Calculated properties

NiMn3Cr8S16 (R3m)
functional: r²SCAN
ab-plane hole mass: 2.9 m_e
hole effective mass along [001]: 4.5 m_e